DFT results

| Formula | Space group | Method | Result |
|---|---|---|---|
| In2V2O7 | Fd-3m | r²SCAN+U | shear modulus 65.7 GPa; Young's modulus 179 GPa; Poisson ratio 0.36; density 6.18 g/cm³; hydrostatic bulk modulus 216 GPa; universal anisotropy index 1.3 |
| WRh₄Ir₂Pt₂ | C2/m | r2SCAN meta-GGA | shear modulus 158 GPa; Young's modulus 403 GPa; Poisson ratio 0.28; density 17.6 g/cm³; hydrostatic bulk modulus 298 GPa; universal anisotropy index 0.20 |
| Ga₂Ge₂O₇ | P2₁/c | r2SCAN meta-GGA | shear modulus 56 GPa; Young's modulus 146 GPa |
| TaV₂W₃ | P4/mmm | r2SCAN meta-GGA | shear modulus 60.6 GPa; Young's modulus 169 GPa; Poisson ratio 0.39; density 15.2 g/cm³; hydrostatic bulk modulus 256 GPa; universal anisotropy index 0.46 |